compound	space group	functional	net moment [μB per atom]
MnTiO₃ (manganese titanate)	R3c, #161	r²SCAN+U	0.0